Computed values

C8H24Cl4N2Pb (Cmc21) / r2SCAN+rVV10 / energy above hull: 46 meV/atom / cohesive energy: 3.89 eV/atom / density: 1.98 g/cm³ / formation energy with spin-orbit coupling: -0.408 eV/atom
α-CaCr2O4 / r2SCAN+U / energy above hull: 11 meV/atom / density: 4.22 g/cm³; vs observed: CaCr2O4 (phase not stated): density = 4.8 g/cm³ (pycnometry)